DFT results

compound & symmetry & functional & result \\
\hline
Si$_{7}$C & Pm, no. 6 & GFN1-xTB (tight binding) & cell volume 151.4 Å³; number of formula units Z 1 \\
Li4CuNBr2 & Immm & HISS & unit cell volume (16 atoms) 273.3 Å³ \\
CuLuNI & P3m1, no. 156 & revPBE & volume of the conventional unit cell (4 atoms) 84.67 Å³ \\
La2PdAl6 & P-3m1 & PBEsol & unit-cell volume (9 atoms) 181.7 Å³ \\
CdZn$_{3}$Te$_{4}$ & P$\bar{4}$3m, no. 215 & LDA & volume of the unit cell 226.9 Å³; number of formula units Z 1 \\
ZrHfCS & P6$_{3}$mc, no. 186 & r²SCAN & cell volume V (8 atoms) 121.4 Å³ \\
Tb2S3 & Pnma & r²SCAN & cell volume V 435.4 Å³; number of atoms in the cell 20 \\
Ta$_{3}$TiGa$_{3}$Sr$_{5}$O$_{18}$ & P3, no. 143 & r²SCAN & unit cell volume 369.3 Å³; number of atoms in the cell 30; volume per atom 12.31 Å³ \\
yttrium gallium garnet (Y$_{3}$Ga$_{5}$O$_{12}$) & - & r²SCAN0 & conventional cell volume 1821 Å³; number of formula units Z 8 \\
Sr2Ir3 & Cmce & r²SCAN & unit-cell volume 455.0 Å³; number of atoms in the cell 20; volume per atom 22.75 Å³ \\
Zr$_{2}$TaS$_{2}$Se$_{4}$ & P3m1, no. 156 & rev-vdW-DF2 & conventional cell volume (Z = 1) 211.9 Å³; volume per atom 23.54 Å³ \\
Ti2AgAl & I4/mmm & PBEsol & cell volume V 128.2 Å³; number of atoms in the cell 8 \\
Pd7Cd & Fm-3m & r²SCAN & unit cell volume 494.2 Å³; number of formula units Z 4 \\
Zn$_{4}$LuCa & F$\bar{4}$3m, no. 216 & LDA & unit cell volume 413.9 Å³; number of atoms in the cell 24 \\
BaP$_{3}$ & C2/m, no. 12 & r²SCAN & cell volume 394.6 Å³; number of atoms in the cell 16; volume per atom 24.66 Å³ \\
Pb$_{2}$Zn$_{2}$SeS$_{3}$ & Pm, no. 6 & r²SCAN & conventional cell volume 198.3 Å³; number of formula units Z 1 \\